Computed values

When NdCuSn3 (I4mm) is calculated with MACE-MPA-0 (machine-learned potential) (remark: not the ground state), the conventional cell volume (10 atoms) is 254.3 Å³ and the volume per atom is 25.43 Å³. When Fe<sub>4</sub>VTa (F-43m, cubic) is calculated with r²SCAN, the cell volume is 309.1 Å³ and the number of atoms in the cell is 24. We ran r²SCAN on ZrTiSi2 (Pmc21) and found that its volume of the conventional unit cell is 130.5 Å³ and its number of formula units Z is 2. We ran PET-MAD-S 1.6+D3(BJ) (machine-learned potential) on ordered In<sub>0.5</sub>Al<sub>0.25</sub>Ga<sub>0.25</sub>P<sub>0.5</sub>As<sub>0.5</sub> (Fmm2, orthorhombic) and found that its volume of the unit cell is 762.9 Å³, its number of atoms in the cell is 32 and its volume per atom is 23.84 Å³. When silver metaantimonate (AgSbO<sub>3</sub>) (Fd-3m, cubic) is calculated with r²SCAN, the unit-cell volume (Z = 16) is 1088 Å³. We ran GGA-PBEsol on calcium metavanadate (CaV<sub>2</sub>O<sub>6</sub>) (C2/m, monoclinic) and found that its unit cell volume is 261.8 Å³ and its number of atoms in the cell is 18. When NbMo<sub>2</sub>VC<sub>4</sub> (Cmmm, orthorhombic) is calculated with GGA-PBEsol, the cell volume is 160.3 Å³ and the number of atoms in the cell is 16. When Cu<sub>3</sub>Pt<sub>2</sub>Mo<sub>3</sub> (P-4m2, tetragonal) is calculated with WC, the cell volume V is 111.8 Å³ and the number of formula units Z is 1. We ran PBE+SOC on Lu (P63/mmc) and found that its unit cell volume is 57.95 Å³ and its number of atoms in the cell is 2. We ran r²SCAN on Fe5Co3 (Pn-3m) and found that its unit cell volume (Z = 2) is 182.7 Å³. When Sn<sub>2</sub>Si<sub>3</sub> (R3m, rhombohedral) is calculated with GFN1-xTB (tight binding), the volume of the unit cell (hexagonal axes) is 780.3 Å³ and the number of formula units Z is 6. We ran HSE on Ni<sub>7</sub>Ca<sub>3</sub>Ge<sub>2</sub> (R-3m, rhombohedral) and found that its conventional cell volume (hexagonal axes) is 548.4 Å³ and its number of atoms in the cell is 36. When OsBa<sub>2</sub>P<sub>2</sub> (I4/mmm, tetragonal) is calculated with GGA-PBEsol, the unit-cell volume is 291.6 Å³, the number of formula units Z is 2 and the volume per atom is 29.16 Å³. When YGe64 (P-43m) is calculated with r²SCAN, the unit cell volume (Z = 1) is 1502 Å³. When VTaLiNaO<sub>6</sub> (R3, rhombohedral) is calculated with DFT-LDA, the cell volume (hexagonal axes) is 307.2 Å³, the number of atoms in the cell is 30 and the volume per atom is 10.24 Å³. We ran HSE on Al<sub>4</sub>Au<sub>2</sub>PtAg (P2<sub>1</sub>, monoclinic) and found that its cell volume is 269.0 Å³ and its number of atoms in the cell is 16. When Ga<sub>2</sub>Cu<sub>4</sub>HfSc (P4/mmm, tetragonal) is calculated with GGA-PBEsol, the unit cell volume is 119.7 Å³ and the number of formula units Z is 1. When BaTl<sub>3</sub>Cl<sub>5</sub> (I4/mmm, tetragonal) is calculated with r2SCAN+rVV10, the conventional cell volume (Z = 4) is 1055 Å³ and the volume per atom is 29.30 Å³. When Al<sub>5</sub>Sb<sub>4</sub>P (Cc, monoclinic) is calculated with r2SCAN+rVV10, the volume of the conventional unit cell is 1086 Å³, the number of formula units Z is 4 and the volume per atom is 27.15 Å³. We ran GGA-PBE on rock-salt RbBr (Fm-3m) and found that its unit cell volume is 345.3 Å³ and its number of formula units Z is 4. We ran r²SCAN on SnZr<sub>2</sub>Sr<sub>3</sub>O<sub>9</sub> (P4/mmm, tetragonal) and found that its cell volume (Z = 1) is 210.4 Å³. When PdPt2Bi2 (R-3m) is calculated with GGA-PBEsol, the cell volume (hexagonal axes) is 313.5 Å³ and the number of atoms in the cell is 15. We ran r²SCAN on Al<sub>3</sub>Ca<sub>2</sub>Ge (Cm, monoclinic) and found that its cell volume V is 263.8 Å³, its number of formula units Z is 2 and its volume per atom is 21.98 Å³. We ran r2SCAN+rVV10 on CuN<sub>2</sub>H<sub>6</sub>Cl<sub>2</sub> (Cmcm, orthorhombic) and found that its unit cell volume (44 atoms) is 460.2 Å³.